First-principles data

- orthorhombic TlVO2F2 (Amm2, orthorhombic): r2SCAN, of the electrons alone, at long wavelengths RI 1.977, birefringence δ 0.295
- LaTaON2 (C2): r2SCAN, of the electrons alone, at long wavelengths RI 2.990, birefringence δ 0.289
- hexagonal Sm3AuSnS7 (P63, hexagonal): r2SCAN, of the electrons alone, at long wavelengths RI 2.728, birefringence δ 0.045
- orthorhombic CsTl(NO3)2 (Pmm2, orthorhombic): r2SCAN, of the electrons alone, at long wavelengths RI 1.658, birefringence δ 0.194
- LiCdInO3 (C2/m): r2SCAN, of the electrons alone RI 2.089, birefringence δ 0.081
- monoclinic Ca7Mg5Te4O24 (P2, monoclinic): r2SCAN, of the electrons alone, at long wavelengths RI 1.852, birefringence δ 0.002
- tetragonal RbNa2BN2 (I4/mmm, tetragonal): r2SCAN, of the electrons alone, at long wavelengths RI 1.768, birefringence δ 0.122
- hexagonal lutetium(III) phosphate (P6222, hexagonal): r2SCAN, of the electrons alone, at long wavelengths RI 1.679, birefringence δ 0.079; vs expt.: LuPO4 (I41/amd): refractive index = 1.675 (at 589 nm, in the basal plane)
- orthorhombic Rb2W4O13 (Pbcm, orthorhombic): r2SCAN, of the electrons alone, at long wavelengths RI 2.106, birefringence δ 0.181
- Ba(N3)2 (P21/m): r2SCAN, of the electrons alone, at long wavelengths RI 1.712, birefringence δ 0.310
- trigonal HgAs2O6 (P-31m, trigonal): r2SCAN, of the electrons alone, at long wavelengths RI 2.091, birefringence δ 0.058
- orthorhombic Au2GeS3 (Cmc21, orthorhombic): r2SCAN, of the electrons alone RI 2.568, birefringence δ 0.319
- K3Nb(O2)4 (I-42m): r2SCAN, of the electrons alone, at long wavelengths RI 1.632, birefringence δ 0.005
- tetragonal Ba2CaPbF8 (I4/mmm, tetragonal): r2SCAN, of the electrons alone, at long wavelengths RI 1.578, birefringence δ 0.004
- orthorhombic Tl2Te2Se (Pnma, orthorhombic): r2SCAN, of the electrons alone, at long wavelengths RI 3.674, birefringence δ 0.760
- orthorhombic rubidium tantalate (Amm2, orthorhombic): r2SCAN, of the electrons alone, at long wavelengths RI 2.187, birefringence δ 0.085
- rhombohedral YAgS2 (R-3m, rhombohedral): r2SCAN, of the electrons alone, at long wavelengths RI 2.605, birefringence δ 0.116
- tetragonal RbLiSe (P4/nmm, tetragonal): r2SCAN, of the electrons alone RI 1.945, birefringence δ 0.047
- rhombohedral Rb3TbCl6 (R3, rhombohedral): r2SCAN, of the electrons alone, at long wavelengths RI 1.529, birefringence δ 0.008
- Ca2Ag2Sn2Te5 (P3m1): r2SCAN, of the electrons alone RI 3.720, birefringence δ 0.695
- orthorhombic niobium oxide phosphate: r2SCAN, of the electrons alone, at long wavelengths RI 1.958, birefringence δ 0.109
- NaLiCdSe2 (P3m1): r2SCAN, of the electrons alone, at long wavelengths RI 2.250, birefringence δ 0.049
- LaSeF (P63/mmc): r2SCAN, of the electrons alone, at long wavelengths RI 2.404, birefringence δ 0.095
- trigonal bismuth oxyselenide (P-3, trigonal): r2SCAN, of the electrons alone, at long wavelengths RI 3.017, birefringence δ 0.160
- PbHgF6 (R-3): r2SCAN, of the electrons alone, at long wavelengths RI 1.693, birefringence δ 0.068
- rhombohedral NaAcS2 (R-3m, rhombohedral): r2SCAN, of the electrons alone, at long wavelengths RI 2.111, birefringence δ 0.200
- Cs2KScF6 (Fm-3m): r2SCAN, of the electrons alone, at long wavelengths RI 1.490, birefringence δ 0.000
- Ba3B6O11F2 (P21): r2SCAN, of the electrons alone, at long wavelengths RI 1.659, birefringence δ 0.048
- PaO(IO4) (P212121): r2SCAN, of the electrons alone, at long wavelengths RI 2.316, birefringence δ 0.213
- K2Si3O7 (R-3m): r2SCAN, of the electrons alone, at long wavelengths RI 1.643, birefringence δ 0.024
- orthorhombic LiAl(CN2)2 (Pbcn, orthorhombic): r2SCAN, of the electrons alone, at long wavelengths RI 1.864, birefringence δ 0.527
- tetragonal CsZnNbTe4 (I-4, tetragonal): r2SCAN, of the electrons alone, at long wavelengths RI 2.499, birefringence δ 0.290